crystal & space group & method & cell volume V [Å³] & number of atoms in the cell \\
\hline
K2NbBrCl6 & P1 & r2SCAN+rVV10 & 335.4 & 10 \\